According to r²SCAN, Lu2SiO5 (P21/c) has a magnetic moment of 0.00 μB/formula unit. According to r2SCAN+D4, V6MoSe11S3 (R3) (remark: the magnetic order is undecided) has a total magnetic moment of 0.00 μB per formula unit.